compound, space group, functional, result
CsAcTe2, R-3m, HISS+SOC, "unit cell volume (hexagonal axes, Z = 3) 553.7 Å³"
Tb2TmNbO7, Cm, PBE, unit cell volume (Z = 2) 297.2 Å³